First-principles data

Ti2Ge2SbS [P4/nmm] by r²SCAN → cell volume V (12 atoms) 207.4 Å³
hcp Pb by GGA-PBEsol → cell volume V (2 atoms) 60.00 Å³, volume per atom 30.00 Å³
O5 V2 [I4/mmm, #139] by SevenNet-0 (machine-learned potential) → volume of the unit cell (14 atoms) 223.8 Å³
Mg3 Sn1 [Pm-3m, #221] by PET-MAD-S 1.6 (machine-learned potential) → cell volume V 88.41 Å³, number of atoms in the cell 4